{"formula": "TiYS3", "sg": "#62", "xc": "DFT-r2SCAN", "Fermi-level density of states [per eV per atom]": 0.15}
{"formula": "monoclinic PbTi3O7(101)/rhombohedral NaYS2(0001) junction, coincidence cell 2", "xc": "r2SCAN+rVV10 with HSE06 band edges", "ΔEv (PbTi3O7 relative to NaYS2) [eV]": -1.18, "ΔEc (PbTi3O7 relative to NaYS2) [eV]": -1.07}
{"formula": "GaInMgTe4", "sg": "#82", "xc": "r2SCAN+rVV10", "root-mean-square displacement of tellurium along the c axis at 298 K [Å]": 0.123, "rms vibrational amplitude of tellurium in a direction perpendicular to c at 298 K [Å]": 0.121}
{"formula": "GaFeGe", "sg": "#129", "xc": "DFT-HSE06", "cell volume per atom [Å3/atom]": 14.1}
{"formula": "Sc6Rh5Ge", "sg": "Immm", "xc": "DFT-r2SCAN", "interband contribution to ε2 at 3 eV": 8.3, "interband contribution to ε2 at 5 eV": 12}
{"formula": "NaAg2InF8", "sg": "I422", "xc": "DFT-HSE06", "calculated minimum vertical gap between the valence and conduction bands [eV]": 3.15}
{"formula": "gallium(III) nitride", "case": "C_Ga–Ca_Ga center", "xc": "DFT-r2SCAN", "transition level ε(1+/0) measured from the VBM [eV]": 0.31}
{"formula": "Ga3NiCo", "sg": "#10", "xc": "DFT-r2SCAN", "unscreened plasma frequency [eV]": 4.03, "r.m.s. Fermi speed [×10⁵ m/s]": 4.58, "ρλ [×10⁻¹⁶ Ω m²]": 16.1, "lowest plasma frequency ωp [eV]": 3.76, "plasma frequency along the direction where it is highest [eV]": 4.20, "resistivity scaling figure of merit ρλ for the best axis [×10⁻¹⁶ Ω m²]": 14.5}
{"formula": "chalcopyrite AgFeSe2", "sg": "I-42d", "xc": "r2SCAN+D4", "remark": "in its own antiferromagnetic order", "net magnetic moment μ [Bohr magnetons per atom]": 0.00}
{"formula": "GaVO4", "sg": "Cmcm", "case": "on the lattice of AlVO4", "xc": "DFT-r2SCAN", "nearest-neighbor distance averaged over all atoms [Å]": 1.738, "average distance from the Ga site to its 6 nearest neighbors [Å]": 1.953}
{"formula": "C12H20Cl2CuN4O12", "sg": "P-1", "xc": "r2SCAN+rVV10", "DOS effective mass md* of the conduction band [m_0]": 16, "300 K effective density of conduction-band states NC [cm^-3]": 1.6e+21, "gap to the next-higher conduction band in the same spin channel [eV]": 1.69, "absolute energy difference between the majority- and minority-spin conduction band edges [eV]": 1.66, "density of states effective mass of holes [m_0]": 11, "effective valence band density of states (300 K) [cm^-3]": 9.5e+20}
{"formula": "PuScTl2Se4", "sg": "#10", "xc": "r2SCAN+rVV10", "electron band mass [m_0]": 22.00}